* ferroelectric LiNbO3 (space group R3c): r²SCAN band gap pressure coefficient 7.0 meV/GPa, computed change in band gap per unit volumetric strain -0.81 eV, modulus of hydrostatic compression 116 GPa [measured: bulk modulus = 114.9 GPa (trigonal, single crystal, 293 K, Hill average of single-crystal constants, adiabatic, resonance)]